Computed values

ordered Sc0.5In0.5N [P4/mmm] was studied in r²SCAN, where its cell volume V equals 48.19 Å³ and its number of atoms in the cell equals 4.
Pd2Fr2Br3Cl3 [R-3m] was studied in GGA-PBEsol, where its conventional cell volume (hexagonal axes) equals 794.8 Å³, its number of formula units Z equals 3 and its volume per atom equals 26.49 Å³.
Sn3Pb4S7 [Imm2] was studied in r²SCAN, where its unit cell volume (28 atoms) equals 722.0 Å³ and its volume per atom equals 25.79 Å³.
Within HISS, In5PAs2Sb2 [C2/m] is found to have a cell volume V of 485.4 Å³ and a number of formula units Z of 2.
Within r²SCAN, SnPd5Ca2Ge2 [P4/mbm] is found to have a unit-cell volume of 369.0 Å³ and a number of formula units Z of 2.
W3CoNiAl3 [P-62c] was studied in GGA-PBEsol, where its cell volume V equals 228.0 Å³ and its number of atoms in the cell equals 16.
Within PET-OMat-S (machine-learned potential), Cu2CdSrAs2 [P-3m1] is found to have a unit cell volume (6 atoms) of 120.6 Å³.
Within r²SCAN, T2-Al2MgC2 is found to have a unit cell volume of 56.76 Å³, a number of formula units Z of 1 and a volume per atom of 11.35 Å³.
Within r²SCAN, In4CuSr [Cmcm] is found to have a unit cell volume (Z = 4) of 583.2 Å³ and a volume per atom of 24.30 Å³.
Within GGA-PBEsol, Cu4Fe3 [R3] is found to have a unit cell volume (hexagonal axes, 21 atoms) of 235.3 Å³.
Within EAM (force field), Pt3Cu5 [I-4m2] is found to have a unit cell volume of 197.0 Å³ and a number of atoms in the cell of 16.
Within DFT-LDA, Al2B2P3As [P3m1] is found to have a volume of the conventional unit cell (8 atoms) of 127.8 Å³.
TiHfN2Br2 [P2_1/m] was studied in SevenNet-0+D3(BJ) (machine-learned potential), where its volume of the conventional unit cell (12 atoms) equals 231.9 Å³.
Within r²SCAN, Pt6TeSe5 [R32] is found to have a conventional cell volume (hexagonal axes) of 703.1 Å³ and a number of atoms in the cell of 36.
Within r²SCAN, SnKAs [P6_3mc] is found to have a cell volume (6 atoms) of 189.8 Å³.
Pb4OSe3 [Pm-3m] was studied in r2SCAN+rVV10, where its unit-cell volume equals 213.4 Å³ and its number of formula units Z equals 1.